Calculated properties

When Ca2Ni2O5 (space group No. 123) is calculated with OFR2 (remark: doubtful: it includes the strain energy of another functional's geometry), the formation energy per atom is -1.85 eV per atom.